We ran DFT (PBEsol) on Al2 C1 N1 Zr4 in No. 149 and found that its volume of the conventional unit cell is 396.7 Å³ and its number of atoms in the cell is 24. When Hf1 O4 Pb1 in No. 65 is calculated with r2SCAN meta-GGA, the unit cell volume (12 atoms) is 159.0 Å³. We ran AM05 on Cd4 S5 Sn1 in No. 139 and found that its unit cell volume is 413.6 Å³ and its number of atoms in the cell is 20. We ran r2SCAN meta-GGA on Ag3 Pd4 Zn1 in No. 139 and found that its cell volume (16 atoms) is 249.6 Å³. We ran EAM (force field) on Ti3Mo5 in P4/mmm and found that its unit cell volume is 129.2 Å³ and its number of formula units Z is 1. We ran MACE-MPA-0 (machine-learned potential) on Cu2 Sn1 Zr1 in No. 194 and found that its unit cell volume is 136.4 Å³, its number of atoms in the cell is 8 and its volume per atom is 17.05 Å³. When CS₂ (carbon disulfide) in No. 64 is calculated with rev-vdW-DF2, the unit cell volume is 301.5 Å³ and the number of atoms in the cell is 12. We ran SCAN+rVV10 on Ni2 Ru1 Si4 in No. 166 and found that its unit cell volume (hexagonal axes) is 274.7 Å³, its number of atoms in the cell is 21 and its volume per atom is 13.08 Å³.